Calculations on a nanosheet of CdBr2 (two layers, turned 180°, Br over Cd) with rev-vdW-DF2 yield a binding energy of the two layers of 0.188 J/m².
Calculations on a nanosheet of BSe (two layers, turned 180°, Se over Se) with LDA yield a binding energy of the two layers of 0.057 J/m².